First-principles data

Compound; Space group; Functional; Result
HfZr3Pd4Ge4; Cm; PBEsol; "unit cell volume 413.4 Å³; number of atoms in the cell 24"
AgTl₃Te₂; P2₁/c, no. 14; r2SCAN+rVV10; "unit cell volume 733.4 Å³; number of formula units Z 4"